DFT results

[r2SCAN+SOC] ordered GaSb0.75As0.25 [#121] (remark: The undoped crystal's own electrons and holes change the coefficient by 10 μV/K or more up to 10¹⁸ per cm³ at 600 K and up to 10¹⁹ at 900 K, and the second set's often at heavier doping and lower temperature too. Those values, of which some even have their sign reversed, hang on the gap, and on giving electrons and holes the same relaxation time. r2SCAN usually makes a gap too narrow. HSE06 gives these bands a gap of 0.73 eV): Seebeck coefficient S (undoped, DOS scattering, 300 K) = -534 μV/K, Seebeck coefficient S (undoped, DOS scattering, 600 K) = -265 μV/K, Seebeck coefficient S (undoped, DOS scattering, 900 K) = -182 μV/K